Computed values

At the PBEsol+DMFT level, PdNiCu(110) surface (space group I4mm) (5.6 Å thick film) shows a max. long-lived d moment (PM state) of 0.885 μB and a max. instantaneous d moment of 1.040 μB.
At the PBEsol+DMFT level, BeFeSi (space group I4mm) shows a max. long-lived d moment (PM state) of 0.064 μB and a max. instantaneous d moment of 1.534 μB.
According to PBEsol+DMFT, CrV₂WN₄ (space group P6̄m2) (uniaxial [0001] strain of -1.5%) has a max. long-lived d moment (PM state) of 0.529 μB, a max. instantaneous d moment of 1.972 μB and a quasiparticle mass renormalization of 1.338.
At the PBEsol+DMFT level, YCoAl₅ (space group P4/mmm) shows a max. long-lived d moment (PM state) of 0.037 μB and a max. instantaneous d moment of 1.317 μB.